Within r2SCAN+U+rVV10, CrXeF6 [P21/c] is found to have a distance to the convex hull of 4 meV atom⁻¹, a theoretical density of 3.79 g/cm^3 and a SOC-corrected formation energy of -1.888 eV atom⁻¹.